Compound; Method; Remark; Result
Fm-3m platinum(110)/P6_3/mcm Sc5Si3(10-10) interface, fit 3; r2SCAN+rVV10; -; "work of separation 5.55 J/m²; minimum interfacial distance 2.33 Å; Φ(Pt) − Φ(Sc5Si3) 2.06 eV"
P6/mmm NbB2(0001) on P63/mmc Ti3AlC2(0001); r2SCAN+rVV10; -; "work of separation 7.43 J/m²; minimum interfacial distance 2.39 Å; Φ(NbB2) − Φ(Ti3AlC2) 1.64 eV"
Fm-3m TiN(100) on Fm-3m NaI(100), fit 2; r2SCAN+rVV10; this method failed a lab check: work of separation; work of separation 0.334 J/m²
P4_2/mnm tin dioxide (101)/P6_3/mmc molybdenum disulfide (0001) interface; r2SCAN+rVV10; -; "work of separation 0.435 J/m²; minimum interfacial distance 2.85 Å; interface dipole 0.458 eV"
Pm-3m PrCd(100)/Fm-3m scandium antimonide (100) interface; r2SCAN+rVV10; -; "work of separation 1.58 J/m²; minimum interfacial distance 3.12 Å; Φ(PrCd) − Φ(ScSb) -1.50 eV"
Fm-3m barium oxide (100)/P-4m2 CdZnTe2(001) [zincblende (100)] interface; r2SCAN+rVV10; -; "work of separation 0.768 J/m²; minimum interfacial distance 1.91 Å; interface dipole -2.47 eV"
I4_1/amd tin(110)/P2_13 PdGa(110) interface, fit 3; r2SCAN+rVV10; -; "work of separation 2.06 J/m²; minimum interfacial distance 2.64 Å; Φ(Sn) − Φ(PdGa) -0.0488 eV"
Pmn2_1 AgCu2PS4(010)/Pm-3m strontium titanate (100) interface; r2SCAN+rVV10; -; "work of separation 0.54 J/m²; minimum interfacial distance 1.79 Å; interface dipole 1.47 eV"
Pnma nickel germanide (101)/F-43m silicon carbide (110) interface; r2SCAN+rVV10; this method failed a lab check: work of separation; work of separation 2.71 J/m²
Pnma molybdenum trioxide (100)/Pbca palladium diselenide (001) interface; r2SCAN+rVV10; -; "work of separation 0.343 J/m²; minimum interfacial distance 2.92 Å; interface dipole 2.40 eV"
R-3m Bi3Se4(0001)/C2/m Hf2Te(001) interface; r2SCAN+rVV10; -; "work of separation 1.04 J/m²; minimum interfacial distance 2.56 Å; Φ(Bi3Se4) − Φ(Hf2Te) 1.24 eV"
Fm-3m YSb(100) on Pm-3m NiAl(110); r2SCAN+rVV10; -; "work of separation 1.59 J/m²; minimum interfacial distance 2.63 Å; Φ(YSb) − Φ(NiAl) -0.84 eV"